Calculated properties

a dielectric-dependent hybrid+SOC predicts that KTaO3/LaGa0.75Sc0.25O3 on AgNbO3(001) (remark: this method failed a lab check: barrier for electrons) has a band offset CBM(second layer) − CBM(first layer) of 2.77 eV.